DFT results

Within r2SCAN+rVV10 with HSE06 band edges, an AlOCl/W$_{0.5}$Mo$_{0.5}$S$_{2}$ heterobilayer is found to have an electron barrier from the bottom layer into the top layer of 2.63 eV.